Formula; Symmetry; System; Functional; Result
C10H4Br4N2; Cc, monoclinic; 4 GPa; rVV10; lowest optical phonon at the zone centre (negative if imaginary) 47.37 cm⁻¹
SrPt2CuSi2; P-3m1; -; r2SCAN; "reflectance (450 nm) 40 %; reflectance (550 nm) 64 %; reflectance (633 nm) 65 %; reflectance (650 nm) 66 %"
V3Se5; C2/m; -; r²SCAN+rVV10; "density 5.66 g/cm³; energy above competing phases 6 meV/atom; cohesive energy 4.50 eV/atom; states at Fermi level 0.17 per eV per atom"
orthorhombic yttrium tungstate; -; chlorine on the oxygen site, 8d site (0.16, 0.14, 0.21), growth conditions most favorable to the defect; r²SCAN with HSE06 band edges; "formation energy with Fermi level at valence band top (charge +1) -1.96 eV; formation energy with Fermi level at valence band top (charge 0) 2.21 eV; formation energy with Fermi level at valence band top (charge -1) 7.46 eV"
Ca(111) on Ti-ended Ti2AlN(0001) (211 MAX structure); -; -; r²SCAN+rVV10; "work of separation 2.34 J/m²; work of adhesion (at most twice the metal's surface energy) 1.12 J/m²; contact angle 0 degrees; spacing 2.85 Å"
ScHf3Pt2; Pmc21, orthorhombic; -; r2SCAN; "states at the Fermi level per eV per atom of its element (Sc 3d) 0.55; states at the Fermi level per eV per atom of its element (Hf 5d) 0.52; states at the Fermi level per eV per atom of its element (Pt 5d) 0.13"
NdCuAl; P-62m, hexagonal; -; r2SCAN; "states at the Fermi level per eV per atom of its element (Nd 5d) 0.99; states at the Fermi level per eV per atom of its element (Cu 3d) 0.097; states at the Fermi level per eV per atom of its element (Al 3p) 0.49"
germanium(II) oxide; P4/nmm, tetragonal; -; HSE06; median energy of the optical transitions 6.584 eV